DFT results

## C20H20I3N4O2Re (space group P-1)
r²SCAN+rVV10 results
atomic volume: 12.5 Å3/atom